K5ZnO2Te [P4/mmm]; r2SCAN+rVV10; net magnetization 0.037 T; P(E_F) -6 %